{"formula": "La2Cu4GeSb3", "sg": "P-4m2", "xc": "r²SCAN", "cell volume V [Å³]": 209.4, "number of formula units Z": 1}
{"formula": "BaSi₆N₈", "sg": "Imm2", "xc": "r²SCAN", "cell volume V [Å³]": 359.4, "number of atoms in the cell": 30, "volume per atom [Å³]": 11.98}